Calculations on orthorhombic Mg6Ge2Si [Immm, No. 71] with DFT-r2SCAN yield a largest eigenvalue of κ_lat (r2SCAN, phonon BTE, T = 300 K) of 7.11 W/(m K). With r2SCAN+rVV10, we obtain for In2GeCl6 [Fm-3m] a modulus of rigidity of 12 GPa and an E-modulus of 30 GPa. Calculations on hole carriers in tetragonal ordered Mg0.5Cd0.5Te [I-42d, No. 122] with r2SCAN+SOC yield a Seebeck coefficient at 900 K and a carrier concentration of 1e+18 cm⁻³ of 668 μV K⁻¹, a Seebeck coefficient at 900 K and a carrier concentration of 1e+19 cm⁻³ of 470 μV K⁻¹, a Seebeck coefficient at 900 K and a carrier concentration of 1e+20 cm⁻³ of 277 μV K⁻¹ and a Seebeck coefficient at 900 K and a carrier concentration of 1e+21 cm⁻³ of 114 μV K⁻¹. With DFT-r2SCAN, we obtain for the orthorhombic NaV3(PO4)3 (101) surface [Ima2, No. 46] (V-terminated, with O beneath) an E_vac − EF of 3.18 eV.